Simulation summary

* intermetallic CaRh₂Al₂ (P4/mbm, #127), (100) facet, 11.1 Å thin film: hybrid DFT (HSE06) (remark: doubtful: it includes the strain energy of another functional's geometry) surface energy σ 1.8 J m-2
* Nb2MnB2 (Immm): r2SCAN + SOC magnetic anisotropy constant K 0.33 MJ/m³, magnetic anisotropy ΔE 0.12 meV per magnetic atom
* vanadium monoxide (P4/nmm, #129): HSEsol frequency of the lowest Γ-point optical mode (negative values denote imaginary frequencies) 56.52 cm^-1
* C15H14ClN5O4 (C2/c): r2SCAN+rVV10 C 2p orbital occupancy per atom 2.7, VBM-referenced center of mass of the occupied C 2p partial DOS -5.44 eV, H 1s orbital occupancy per atom 0.6, VBM-referenced center of mass of the occupied H 1s partial DOS -6.64 eV, O 2p orbital occupancy per atom 4.7, VBM-referenced center of mass of the occupied O 2p partial DOS -4.21 eV